Simulation summary

formula	space group	functional	remark	result
CoYSr2O5	P1, No. 1	r2SCAN+U	-	total magnetic moment 0.00 μB per formula unit
Ga2ZnSiN4	Pna21, No. 33	r²SCAN	-	total moment μ_tot 0.00 μB per formula unit
VAg2BaSeS3	P1, No. 1	GGA-PBEsol	-	magnetic moment 1.01 μB per formula unit
wurtzite copper monoiodide	P63mc, No. 186	r2SCAN+rVV10	-	magnetic moment 0.00 μB per formula unit
BiLi3Br6	C2/m, No. 12	r2SCAN+rVV10	-	net magnetic moment 0.00 μB/formula unit
Ga7ScN8	Cm, No. 8	r2SCANh	-	magnetic moment 0.00 μB/formula unit
Cu8NiCoPt4	P2/m, No. 10	GGA-PBEsol	another spin order may be lower	magnetic moment 2.06 μB per formula unit
Cs2LiMnH6	P-3m1	LDA	other calculations of this phase find no net moment	magnetic moment 2.0 μB/formula unit
Au4Co4YLaAs4	Pm, No. 6	GGA-PBE	another spin order may be lower	total moment μ_tot 1.29 μB per formula unit
tetragonal barium metatitanate	P4mm, No. 99	r²SCAN	-	magnetic moment 0.00 μB/formula unit
Gd3As2Te	C2/m, No. 12	r²SCAN	-	total spin moment 0.00 μB/formula unit
schafarzikite-type CoSb2O4	-	r²SCAN	-	magnetic moment 0.00 μB per formula unit
Ni4Sc3Ge4	Immm, No. 71	r2SCAN+rVV10	-	net moment per formula unit 0.00 μB
HfTe5	Pmmn	vdW-DF3-opt2	-	total moment μ_tot 0.00 μB per formula unit
B2 uranium monoarsenide	-	MS1	-	total spin moment per formula unit 2.87 μB
PdRh6Fe	Pmm2, No. 25	HISS	not the ground state	total moment μ_tot 11.76 μB per formula unit